DFT (LDA) predicts that cubic LiNi2Si (#225) has a unit cell volume (Z = 4) of 158.9 Å³ and a volume per atom of 9.930 Å³.

rev-vdW-DF2 gives tetragonal CSe2 (#136) a unit cell volume of 182.8 Å³ and a number of atoms in the cell of 6.

r2SCAN+rVV10 gives orthorhombic Lu2TiO5 (#63) a unit cell volume (Z = 4) of 443.5 Å³.

DFT-r2SCAN predicts that monoclinic CaNb2C3 (#12) has a unit cell volume of 297.8 Å³, a number of formula units Z of 4 and a volume per atom of 12.41 Å³.

DFT-r2SCAN predicts that Pd3AgCuAu3In4 (P3m1) has a unit cell volume (Z = 1) of 209.9 Å³ and a volume per atom of 17.49 Å³.

mBEEF predicts that monoclinic TaNb5C3 (#8) has a unit cell volume of 246.9 Å³ and a number of atoms in the cell of 18.

DFT-PBEsol gives hexagonal Cr3N (#182) a unit cell volume of 79.06 Å³ and a number of formula units Z of 2.

r2SCAN+D4 gives monoclinic PtUO4 (#12) a unit cell volume (Z = 2) of 177.0 Å³.

PBE+D3(BJ) gives SnCuO2 (P4mm) (remark: doubtful: it relaxed to a cell whose proportions differ from the given one's by over 8%) a unit cell volume of 60.36 Å³ and a number of atoms in the cell of 4.

PBE+D3(BJ) gives monoclinic InSe (#12) a unit cell volume (8 atoms) of 207.2 Å³.

SevenNet-l3i5 (machine-learned potential) predicts that W2NbGe2 (P4/mbm) has a unit cell volume (10 atoms) of 165.2 Å³.

DFT-PBE gives orthorhombic SnSi7 (#42) a unit cell volume of 706.6 Å³ and a number of formula units Z of 4.

r2SCANh predicts that tetragonal Ba3GeO5 (#140) has a unit cell volume (36 atoms) of 620.3 Å³.

r2SCAN+rVV10 predicts that KPdNpSe3 (Cmcm) has a unit cell volume (Z = 4) of 619.4 Å³.

DFT-r2SCAN predicts that orthorhombic Sc2NbB5 (#63) has a unit cell volume (32 atoms) of 330.6 Å³.

DFT-PBEsol predicts that cubic Li6Bi2SC4O16 (#203) has a unit cell volume of 2546 Å³ and a number of formula units Z of 8.